Computed values

According to DFT-PBEsol, Cr3TcB8 (111) (Pm) (without spin polarization) has a surface energy of 2.6 J m⁻².